rigid-ion Morse (force field) gives quartz-type GeO2 a unit cell volume of 149.6 Å³, a number of atoms in the cell of 9 and a volume per atom of 16.62 Å³.
r2SCAN gives MnCo2Ge in Fm-3m a unit cell volume (Z = 4) of 183.8 Å³.
r2SCAN gives MgScNO in No. 57 a unit cell volume (16 atoms) of 197.3 Å³.
PBEsol predicts that FeAs4 in No. 15 has a unit cell volume (40 atoms) of 714.7 Å³.
SevenNet-0 (machine-learned potential) gives R-Nb2O5 in No. 12 a unit cell volume of 205.7 Å³ and a number of formula units Z of 2.
PET-OMat-S (machine-learned potential) gives LuRh2PtB in No. 123 a unit cell volume (Z = 1) of 74.00 Å³ and a volume per atom of 14.80 Å³.
SevenNet-l3i5 (machine-learned potential) predicts that MgMo2Pt3 in P4/mmm has a unit cell volume of 95.24 Å³ and a number of atoms in the cell of 6.
r2SCAN predicts that Zr3SiO8 in No. 215 has a unit cell volume of 127.2 Å³ and a number of atoms in the cell of 12.
HSE06 predicts that LaGaTeSe in No. 26 has a unit cell volume of 214.1 Å³, a number of atoms in the cell of 8 and a volume per atom of 26.76 Å³.
r2SCAN+U predicts that Nd2Cr3O12 in No. 15 has a unit cell volume of 928.9 Å³ and a number of atoms in the cell of 68.
PBE predicts that Ba3Te4 in No. 71 has a unit cell volume of 606.6 Å³ and a number of atoms in the cell of 14.
HSEsol predicts that LaAl in No. 63 has a unit cell volume of 414.2 Å³ and a number of atoms in the cell of 16.
PET-OMat-S (machine-learned potential) gives Sr2AgAuP2 in P-6m2 a unit cell volume of 142.0 Å³, a number of formula units Z of 1 and a volume per atom of 23.66 Å³.
LDA gives SrCaO2 in No. 123 a unit cell volume of 59.46 Å³ and a number of formula units Z of 1.
PBE gives Ti2MnCo3Sb3 in No. 44 a unit cell volume (18 atoms) of 305.5 Å³ and a volume per atom of 16.97 Å³.
SG4 predicts that Ti5Cu in No. 65 has a unit cell volume (12 atoms) of 189.0 Å³.
HSE06 predicts that Au6InBi5 in No. 155 has a unit cell volume (hexagonal axes) of 903.6 Å³ and a number of formula units Z of 3.
HSE06 gives Au6In2Ag in C2/m a unit cell volume (Z = 2) of 334.1 Å³.
r2SCAN gives Sr11Ga4Sn3 in No. 225 a unit cell volume of 5103 Å³ and a number of formula units Z of 8.
PBE gives K5NCl2 in No. 123 a unit cell volume (8 atoms) of 259.7 Å³ and a volume per atom of 32.46 Å³.
HSE06 predicts that LiHfIrGe in No. 216 has a unit cell volume of 238.2 Å³ and a number of atoms in the cell of 16.
PET-OMat-S (machine-learned potential) predicts that MoWCo4 in No. 187 has a unit cell volume of 144.2 Å³, a number of formula units Z of 2 and a volume per atom of 12.01 Å³.
PBE gives ErCoB4 in No. 55 a unit cell volume of 223.4 Å³ and a number of atoms in the cell of 24.
r2SCAN predicts that Ca2PbO4 in No. 189 has a unit cell volume of 283.3 Å³, a number of atoms in the cell of 21 and a volume per atom of 13.49 Å³.